Computed values

* In3GaSe4 (space group I-42m): DFT-PBEsol (remark: without LO-TO splitting) ω_max(Γ) 248 cm-1
* TiNbB (space group P3m1, trigonal), keeping the TiNbC lattice: DFT-PBEsol DOS near E_F (about ±0.2 eV) 0.705 states/eV per atom, average band velocity magnitude at E_F 2.733 10⁵ m/s, direction-averaged ω_p 3.572 eV, bare in-plane plasma frequency ω_p,ab 4.045 eV, ρ_0λ averaged over transport directions 11.91 10⁻¹⁶ Ω m², ρ_0λ within the basal plane 9.477 10⁻¹⁶ Ω m²
* CrCl2 (space group I41/amd): r²SCAN+U current spin polarization along the optimal direction 0.0 %, maximum altermagnetic spin splitting 0.00 eV, average AM spin splitting 0.000 eV, energy of the lowest non-altermagnetic order relative to the lowest altermagnetic order -0.1 meV per magnetic atom
* stishovite (SiO2) (space group P42/mnm, tetragonal), uniaxial strain ε = -2.4% along [110]: PET-OMAD-S (machine-learned potential) ΔE vs. the undeformed cell 8.441 meV/atom, longitudinal stress in uniaxial tension (+) or compression (−) -14.95 GPa
* GaVO4 (space group I-4, tetragonal): DFT-r2SCAN density 2.63 g/cm³, decomposition energy ΔE_d (compound minus competing phases) 37 meV/atom, atomisation energy per atom 5.44 eV/atom
* 1.7 µm layer of doped (1 × 10¹⁵/cm³) Ga2AsP: diode avalanche simulation with ionisation coefficients from HSE06-matched PBE bands and PBE phonons reverse breakdown voltage V_BR 69.3 V
* Ge2Sb2S5, 2D sheet, bilayer, parallel stacking, S above subsurface S: r²SCAN+rVV10 interlayer binding energy of the bilayer 0.291 J/m^2
* (H3O)Ca(HSO4)3 (space group R3c, rhombohedral): r²SCAN+rVV10 density 2.24 g/cm³, decomposition energy ΔE_d (compound minus competing phases) 25 meV/atom, atomisation energy per atom 4.24 eV/atom
* In2TiOF4 (space group Pnma, orthorhombic): r²SCAN+rVV10 theoretical Kane energy at the minimum direct band gap 0.06 eV
* K2LiCoF6 (space group P-3m1): r²SCAN+U density 3.23 g/cm³, decomposition energy ΔE_d (compound minus competing phases) 47 meV/atom
* Ni6BeSi2 (space group P-62m, hexagonal): DFT-PBE G-modulus 73 GPa, modulus of elasticity 194 GPa
* B2 ScCd: DFT-PBEsol λ_e-ph 0.254, electronic mean free path at room temperature 5.403 nm